Ca3MgOF6 (Pmn21, no. 31) by PBEsol => mean distance from Ca to its 7 nearest neighbours 2.321 Å